First-principles data

## TbB2C2(112) slab in P4/mbm, #127
r²SCAN results
work function: 2.58 eV

## orthorhombic NiSi(011) slab in Pnma, #62, no spin
GGA-PBEsol results
work function: 4.74 eV
experiment: NiSi (Pnma): work function 4.82 eV

## Y3SbTe2(011) slab in Immm, #71, terminated by half a plane of Te, with Y and Sb beneath
r²SCAN+rVV10 results
work function: 3.62 eV

## NdNi2Sn2(001) slab in P4/nmm, #129, Nd-terminated, with Sn beneath
r²SCAN results
work function: 2.40 eV

## CoCu2Al4, (100) film, about 12 Å thick (on the ordered crystal's own axes)
GGA-PBEsol results
work function: 4.19 eV

## YbSi3(101) slab in I4/mmm, #139
r²SCAN results
work function: 4.20 eV

## ScTe(10-11) slab in P63/mmc, #194, terminated by half a plane of Te, with Te and Sc beneath
r²SCAN results
work function: 3.74 eV

## Ba4Ta4O11 in P4/mmm, (001) surface
r²SCAN results
work function: 1.78 eV

## Sc3Ni2Zn3 in P-62m, (10-10) surface, ending in Zn over Ni
r²SCAN results
work function: 4.14 eV

## Hf2RhAl3 in R-3m, (10-11) surface, ending in Hf over Al
r²SCAN results
work function: 3.82 eV

## Sc5ZrZn4(110) slab in P4/mmm, #123, Sc5ZrZn4-terminated, with Sc5ZrZn4 beneath
r²SCAN results
work function: 3.74 eV

## CaY8(110) slab in I4/mmm, #139, 15.0 Å film
r²SCAN+SOC results
work function: 2.76 eV

## Hf5Mo3O(113) slab in P4/mmm, #123
GGA-PBEsol results
work function: 3.82 eV

## Pr5GeSi2(110) slab in I4/mcm, #140, terminated by half a plane of Pr, with Pr2Ge2 beneath
r²SCAN results
work function: 2.94 eV

## Pt2Pd8Sn(001) slab in C2/m, #12, 17.8 Å film
r²SCAN+rVV10 results
work function: 4.97 eV

## LaCu2Sb2 in P4/nmm, (110) surface
r²SCAN+rVV10 results
work function: 3.75 eV

## WMn2B4 in Immm, (110) surface
r²SCAN results
work function: 4.73 eV

## Ti2Re(11-20) slab in P-3m1, #164
r²SCAN results
work function: 4.50 eV

## TiPt3Si6(11-20) slab in P3m1, #156, 7.6 Å film
v2-sregTM results
work function: 4.82 eV

## CrIr4, (110) film, about 8 Å thick ({210} on the underlying cubic axes)
PBEsol+SOC results
work function: 5.07 eV

## Ni2GaO4(100) slab in Fd-3m, #227, Ga-terminated, with Ni2O4 beneath
r²SCAN results
work function: 5.52 eV

## Ti2NbO(021) slab in Cmmm, #65
r²SCAN results
work function: 3.93 eV

## Y2Co17 in R-3m, (11-20) surface, ending in 2 Co over Co
r²SCAN results
work function: 4.79 eV

## Co3P(110) slab in Pnma, #62
r²SCAN results
work function: 4.74 eV